| Formula | Space group | Functional | Result |
|---|---|---|---|
| cubic MoCuCsO4 | F-43m | hybrid DFT (HSE06) | conventional cell volume (Z = 4) 651.6 Å³ |
| hcp Ir | P63/mmc | MS2 | unit cell volume (2 atoms) 28.04 Å³ |
| Na8(O2)(OH)6 | P-1 | r2SCAN+rVV10 | conventional cell volume (44 atoms) 460.2 Å³; volume per atom 10.46 Å³ |
| monoclinic Ga2Sc3N5 | C2/m | PET-OMAD-S (machine-learned potential) | unit cell volume (20 atoms) 210.1 Å³; volume per atom 10.50 Å³ |
| hexagonal PbHf2N | P63/mmc | TM | volume of the conventional unit cell (Z = 2) 135.5 Å³; volume per atom 16.94 Å³ |
| trigonal Co2MnHf3 | P-3m1 | PET-OMat-S (machine-learned potential) | volume of the unit cell 187.4 Å³; number of formula units Z 2; volume per atom 15.62 Å³ |
| cubic CoMnZrGe | F-43m | r2SCAN+rVV10 | unit cell volume (16 atoms) 214.4 Å³ |
| D03 Fe3Ga | Fm-3m | BEEF-vdW | volume of the conventional unit cell 196.6 Å³; number of formula units Z 4 |
| rhombohedral Ga3Zn3Ti | R-3m | DFT (r2SCAN) | unit-cell volume (hexagonal axes) 345.7 Å³; number of formula units Z 3 |
| rhombohedral SnPdCa8O12 | R-3 | DFT (r2SCAN) | unit cell volume (hexagonal axes, Z = 3) 859.3 Å³ |
| orthorhombic VZrGe4 | F222 | DFT-PBEsol | unit cell volume (Z = 4) 384.7 Å³ |
| hexagonal Re2C | P63/mmc | hybrid DFT (HSE06) | cell volume 68.10 Å³; number of formula units Z 2 |
| ZnCd3Te4 | P-43m | DFT-PBEsol | cell volume V 257.9 Å³; number of formula units Z 1 |
| cubic BaB6O10 | P213 | DFT (r2SCAN) | volume of the conventional unit cell (Z = 4) 818.7 Å³ |
| tetragonal Nb2TiN3 | I4/mmm | DFT-PBEsol | cell volume V (12 atoms) 121.5 Å³ |
| RbNaGeF6 | F-43m | r2SCAN+rVV10 | cell volume V 546.8 Å³; number of atoms in the cell 36; volume per atom 15.19 Å³ |